Simulation summary

Calculations on VAg₂NaF₆ [P2₁/c, no. 14] with PBE+U (remark: another spin order may be lower) yield a net magnetic moment of 2.0 μB per formula unit.

With r2SCAN, we obtain for Ni2Sb [P4/nmm] a net magnetic moment of 0.00 μB per formula unit.